Calculated properties

Cs2SnCl4Br2 (I4/mmm), I replacing Cl (I(Cl)), site fraction 1/16; EV93 (remark: doubtful); calculated widest DOS gap near the Fermi level EF 2.599 eV
Ba2Ag3ZnSn4 (P-4m2); r2SCAN meta-GGA; 450 nm reflectance 50 %; 550 nm reflectance 47 %; 633 nm reflectance 42 %; 650 nm reflectance 44 %
(110) monoclinic silicon pyrophosphate surface, O termination above half a layer of O, O, PO, PO, half a layer of O and O, from the bulk band edges; r2SCAN meta-GGA; CBM depth below vacuum 4.12 eV
Ba2CuSi2O7 (P-42_1m); r2SCAN meta-GGA; closest Si–O contact distance 1.60 angstrom; closest Cu–O contact distance 1.95 angstrom; closest Ba–O contact distance 2.64 angstrom